Computed values

Q: What does r2SCAN+rVV10 give for As2 Mn1 V1 (P-3m1)?
A: The net moment is 0.00 μB/atom.

Task: estimate the PBE result for Ga1 Hf4 Se8 (F-43m).
Answer: net moment 0.00 μB/atom